Task: estimate the PET-OMat-S (machine-learned potential) result for In2GaP2As in Cm.
Answer: lowest optical phonon at the zone centre (negative if imaginary) 58.59 cm⁻¹, mean lattice thermal conductivity at 300 K 21.36 W/(m K) and mean lattice thermal conductivity at 300 K with a single isotope of each element 21.50 W/(m K)

Q: What does r²SCAN give for CoNi in Pmma?
A: The formation energy is -0.02 eV/atom.

Task: estimate the r²SCAN result for Ca2BN2F in Pnma.
Answer: calculated least direct gap slope with log volume -3.79 eV and hydrostatic bulk modulus 84.3 GPa

Q: What does r²SCAN give for Ca6Ge2ON in Fm-3m?
A: The colour CIELAB (L*) is 58, the colour CIELAB (a*) is -4, the colour CIELAB (b*) is -7 and the colour CIELAB (C*) is 8.